DFT results

According to HSE06 hybrid DFT, Mn5Cr(PO4)6 (P1) has a size of the largest magnetic moment inside any manganese atomic sphere of 4.31 μB and a size of the largest magnetic moment inside any chromium atomic sphere of 2.41 μB.
According to HSE06 hybrid DFT, Ge2VO6 (C2/c) has a size of the largest magnetic moment inside any vanadium atomic sphere of 0.78 μB.